DFT results

With r²SCAN with HSE06 band edges, we obtain for an Ag vacancy in tetragonal silver indium disulfide (in the growth that favours it most) a formation energy with Fermi level at valence band top (charge +1) of 1.58 eV, a formation energy with Fermi level at valence band top (charge 0) of 1.23 eV and a formation energy with Fermi level at valence band top (charge -1) of 1.31 eV.
Calculations on Be on the B site in monoclinic Sr$_3$B$_2$S$_6$ (C2/c) (in the growth that favours it most) with r²SCAN with HSE06 band edges yield a formation energy with Fermi level at valence band top (charge +1) of 0.62 eV, a formation energy with Fermi level at valence band top (charge 0) of 1.22 eV and a formation energy with Fermi level at valence band top (charge -1) of 2.11 eV.
With r²SCAN+rVV10 with HSE06 band edges, we obtain for O on Se's site in Y2Se3 (Fddd) (site 16e at 0.37 0.12 0.12, in the growth that favours it most) a formation energy with Fermi level at valence band top (charge 0) of 1.25 eV.
Calculations on a N vacancy in cubic gallium mononitride (in the growth that favours it most) with r²SCAN with HSE06 band edges yield a formation energy with Fermi level at valence band top (charge +3) of -0.44 eV, a formation energy with Fermi level at valence band top (charge +2) of -0.31 eV, a formation energy with Fermi level at valence band top (charge +1) of -0.01 eV, a formation energy with Fermi level at valence band top (charge 0) of 2.81 eV and a formation energy with Fermi level at valence band top (charge -1) of 6.03 eV.
Calculations on Co on the La site in hexagonal lanthanum(III) oxide (in the growth that favours it most) with r²SCAN with HSE06 band edges yield a formation energy with Fermi level at valence band top (charge -1) of 3.97 eV and a formation energy with Fermi level at valence band top (charge -2) of 8.13 eV.
Calculations on Sb vacancy in wurtzite-derived Mg2SbN3 (Cmc21) (in equilibrium with the phases into which the crystal would decompose) with r²SCAN with HSE06 band edges yield a formation energy with Fermi level at valence band top (charge +3) of 0.47 eV, a formation energy with Fermi level at valence band top (charge +2) of 0.83 eV, a formation energy with Fermi level at valence band top (charge +1) of 1.66 eV, a formation energy with Fermi level at valence band top (charge 0) of 4.17 eV and a formation energy with Fermi level at valence band top (charge -1) of 6.17 eV.
With r²SCAN+rVV10 with HSE06 band edges, we obtain for N on the S site in 1T-SnSeS (in the growth that favours it most) a formation energy with Fermi level at valence band top (charge 0) of 3.42 eV and a formation energy with Fermi level at valence band top (charge -1) of 4.33 eV.
With r²SCAN+rVV10 with HSE06 band edges, we obtain for an O vacancy in triclinic C$_{10}$H$_{14}$B$_2$CdCl$_4$N$_2$O$_4$ (P$\bar{1}$) (site 2i at 0.2 0.2 0.5, in equilibrium with the phases into which the crystal would decompose) a formation energy with Fermi level at valence band top (charge 0) of 1.52 eV.
With r²SCAN with HSE06 band edges, we obtain for a H self-interstitial in collinsite (Ca$_2$Mg(PO$_4$)$_2$·2H$_2$O) (in the growth that favours it most) a formation energy with Fermi level at valence band top (charge +1) of -1.97 eV.
Calculations on O on the Bi site in monoclinic Sr$_2$ZnBiP (P2$_1$/m) (in the growth that favours it most) with r²SCAN+rVV10 with HSE06 band edges yield a formation energy with Fermi level at valence band top (charge +1) of 2.87 eV, a formation energy with Fermi level at valence band top (charge -1) of 3.37 eV, a formation energy with Fermi level at valence band top (charge -2) of 3.91 eV and a formation energy with Fermi level at valence band top (charge -3) of 4.85 eV.
With r²SCAN+rVV10 with HSE06 band edges, we obtain for Au vacancy in K2Au2SnS4 (P-1) (site 2i at 0.47 0.28 0.18, in the growth that favours it most) a formation energy with Fermi level at valence band top (charge +1) of 0.18 eV and a formation energy with Fermi level at valence band top (charge -1) of 1.86 eV.
Calculations on a Sn self-interstitial in orthorhombic SrCaSn (Pnma) (in the growth that favours it most) with r²SCAN with HSE06 band edges yield a formation energy with Fermi level at valence band top (charge +4) of 2.57 eV, a formation energy with Fermi level at valence band top (charge +3) of 1.99 eV, a formation energy with Fermi level at valence band top (charge +2) of 1.69 eV, a formation energy with Fermi level at valence band top (charge +1) of 1.71 eV, a formation energy with Fermi level at valence band top (charge 0) of 2.11 eV and a formation energy with Fermi level at valence band top (charge -1) of 2.69 eV.